Calculated properties

| compound | symmetry | theory | remark | result |
|---|---|---|---|---|
| CdSSeZn | P3m1 | HSE06 with spin–orbit coupling | - | a-axis Seebeck coefficient αa (undoped, T = 900 K) -482 uV/K; Sc (undoped, 900 K) -880 uV/K |
| SiAsSe3 | R-3 | r2SCAN with spin–orbit coupling | - | a-axis Seebeck coefficient αa (undoped, T = 900 K) -196 uV/K; Sc (undoped, 900 K) 334 uV/K |
| Cu2InGaSe4 | I-42m | r2SCAN with spin–orbit coupling | The undoped crystal's own electrons and holes change the coefficient by 10 μV/K or more up to 10¹⁹ per cm³ at 300 K, up to 10¹⁹ at 600 K and up to 10²⁰ at 900 K, and the second set's often at heavier doping and lower temperature too. Those values, of which some even have their sign reversed, hang on the gap, and on giving electrons and holes the same relaxation time. r2SCAN usually makes a gap too narrow. HSE06 gives these bands a gap of 0.78 eV | thermoelectric power of the undoped crystal at 300 K -131 uV/K; thermoelectric power of the undoped crystal at 600 K -84 uV/K; thermoelectric power of the undoped crystal at 900 K -73 uV/K |
| magnesium scandium selenide spinel | - | r2SCAN with spin–orbit coupling | - | thermoelectric power of the undoped crystal at 900 K -99 uV/K |
| Ag2BaGeSSe3 | P1 | r2SCAN with spin–orbit coupling | The undoped crystal's own electrons and holes change the coefficient by 10 μV/K or more up to 10¹⁹ per cm³ at 900 K, and the second set's often at heavier doping and lower temperature too. Those values hang on the gap, and on giving electrons and holes the same relaxation time. r2SCAN usually makes a gap too narrow. HSE06 gives these bands a gap of 1.13 eV | 300 K undoped thermopower along the axis of third-highest σ -265 uV/K; 600 K undoped thermopower along the axis of third-highest σ -178 uV/K; 900 K undoped thermopower along the axis of third-highest σ -131 uV/K |
| AgO2Pd | P2/m | r2SCAN with spin–orbit coupling | The undoped crystal's own electrons and holes change the coefficient by 10 μV/K or more up to 10¹⁸ per cm³ at 300 K, up to 10²⁰ at 600 K and up to 10²¹ at 900 K, and the second set's often at heavier doping and lower temperature too. Those values, of which some even have their sign reversed, hang on the gap, and on giving electrons and holes the same relaxation time. r2SCAN usually makes a gap too narrow. HSE06 gives these bands a gap of 1.23 eV | 300 K undoped thermopower along the axis of third-highest σ 141 uV/K; 600 K undoped thermopower along the axis of third-highest σ 77 uV/K; 900 K undoped thermopower along the axis of third-highest σ 45 uV/K |
| Ba5BiSbO2 | P4/mmm | HSE06 with spin–orbit coupling | - | thermoelectric power of the undoped crystal at 300 K -49 uV/K; thermoelectric power of the undoped crystal at 600 K -42 uV/K; thermoelectric power of the undoped crystal at 900 K -54 uV/K |
| Ba3ScTe5 | P6_3/mcm | r2SCAN with spin–orbit coupling | The undoped crystal's own electrons and holes change the coefficient by 10 μV/K or more up to 10²⁰ per cm³ at 300 K, up to 10²¹ at 600 K and up to 10²¹ at 900 K, and the second set's often at heavier doping and lower temperature too. Those values, of which some even have their sign reversed, hang on the overlap, and on giving electrons and holes the same relaxation time. r2SCAN can close a real gap. HSE06 gives these bands no gap | thermoelectric power of the undoped crystal at 300 K -4 uV/K; thermoelectric power of the undoped crystal at 600 K 0 uV/K; thermoelectric power of the undoped crystal at 900 K 3 uV/K |